CrVSe4 (P2/m) / r2SCAN+rVV10 / resistivity × MFP, worst axis 40.1 ×10⁻¹⁶ Ω m² / transport spin polarisation 0.0 %
Ba2Ag3Al (Fmmm) / DFT (r2SCAN) / resistivity × MFP, worst axis 37.6 ×10⁻¹⁶ Ω m² / transport spin polarisation -14 %
Cu2PdTe6 (P-31m) / r2SCAN+rVV10 / resistivity × MFP, worst axis 13.8 ×10⁻¹⁶ Ω m²
Ni4CuAl2 (P2_1/m) / DFT (r2SCAN) / resistivity × MFP, worst axis 10.8 ×10⁻¹⁶ Ω m²
La2HfPt3Ge4 (P-4m2) / DFT (r2SCAN) / resistivity × MFP, worst axis 113 ×10⁻¹⁶ Ω m²
Nb2Co3Ru3 (Pmmm) / DFT (r2SCAN) / resistivity × MFP, worst axis 16.0 ×10⁻¹⁶ Ω m²
Ba5Ga2Sn5 (C2/m) / DFT (r2SCAN) / resistivity × MFP, worst axis 124 ×10⁻¹⁶ Ω m²
Mg6AgIn (P-6m2) / DFT (r2SCAN) / resistivity × MFP, worst axis 15.5 ×10⁻¹⁶ Ω m²
FeCo3Si4 (R3) / DFT (r2SCAN) / resistivity × MFP, worst axis 284 ×10⁻¹⁶ Ω m²
Yb3Ge8 (P-1) / DFT (r2SCAN) / resistivity × MFP, worst axis 40.9 ×10⁻¹⁶ Ω m²
BaMg5Si2 (Immm) / DFT (r2SCAN) / resistivity × MFP, worst axis 80.3 ×10⁻¹⁶ Ω m²
ScTi2Pd8 (C2/m) / DFT (r2SCAN) / resistivity × MFP, worst axis 30.0 ×10⁻¹⁶ Ω m²
CaScPd (P4/nmm) / DFT (r2SCAN) / resistivity × MFP, worst axis 21.6 ×10⁻¹⁶ Ω m²
Ca2Ni3Ge (P6_3/mmc) / DFT (r2SCAN) / resistivity × MFP, worst axis 31.5 ×10⁻¹⁶ Ω m²
ScZn4Ga2 (Cmmm) / DFT (r2SCAN) / resistivity × MFP, worst axis 13.4 ×10⁻¹⁶ Ω m²
CuAu14Zn (Amm2) / DFT (r2SCAN) / resistivity × MFP, worst axis 14.2 ×10⁻¹⁶ Ω m²
Ba3ScTe2O9 (P-3m1) / DFT (r2SCAN) / resistivity × MFP, worst axis 130 ×10⁻¹⁶ Ω m²
ordered Hf2CTe0.5Se0.5 (P-6m2) / DFT (r2SCAN) / resistivity × MFP, worst axis 53.7 ×10⁻¹⁶ Ω m²
LaPd2Sn2 (P4/nmm) / DFT (r2SCAN) / resistivity × MFP, worst axis 23.7 ×10⁻¹⁶ Ω m²
HfNb2Si2 (P4/mbm) / DFT (r2SCAN) / resistivity × MFP, worst axis 40.5 ×10⁻¹⁶ Ω m²
Sr2Sc2Sb2S (I4/mmm) / r2SCAN+rVV10 / resistivity × MFP, worst axis 70.4 ×10⁻¹⁶ Ω m² / transport spin polarisation 31 %
Mg7Sn (P-6m2) / DFT (r2SCAN) / resistivity × MFP, worst axis 13.7 ×10⁻¹⁶ Ω m²
HfRhGe (P-62m) / DFT (r2SCAN) / resistivity × MFP, worst axis 25.0 ×10⁻¹⁶ Ω m²
SrPdZn2 (R3m) / DFT (r2SCAN) / resistivity × MFP, worst axis 27.4 ×10⁻¹⁶ Ω m²